Simulation summary

Calculations on tetragonal KNaSmTaO5 (space group #129) (300 K) with DFT (r2SCAN) yield a lattice thermal conductivity of 2.8 W/(m K), an isotopically pure lattice thermal conductivity of 2.8 W/(m K), a lattice thermal conductivity in 100 nm grains of 2.1 W/(m K), a lattice thermal diffusivity of 1.2 mm²/s, an isochoric heat capacity of 2.26 MJ/(m³ K) and a heat capacity weighted anharmonic linewidth percent of frequency of 4.4. Calculations on monoclinic Cs3VO(CO3)(O2)2 (space group #8) (300 K) with DFT (r2SCAN) yield a lattice thermal conductivity (b) of 0.53 W/(m K). With r2SCAN+U, we obtain for CoGaCrO4 (space group P4122) (at 600 K) a lattice thermal conductivity of 11 W/(m K), an isotopically pure lattice thermal conductivity of 11 W/(m K), a lattice thermal conductivity in 100 nm grains of 6.1 W/(m K), a lattice thermal diffusivity of 3.1 mm²/s, an isochoric heat capacity of 3.65 MJ/(m³ K) and a heat capacity weighted anharmonic linewidth percent of frequency of 2.2. Calculations on Li3NbO4 (space group P2/c) (at 300 K) with DFT (r2SCAN) yield a lattice thermal conductivity of 3.5 W/(m K), an isotopically pure lattice thermal conductivity of 3.5 W/(m K), a lattice thermal conductivity in 100 nm grains of 2.8 W/(m K), a lattice thermal diffusivity of 1.0 mm²/s, an isochoric heat capacity of 3.37 MJ/(m³ K) and a heat capacity weighted anharmonic linewidth percent of frequency of 5.5.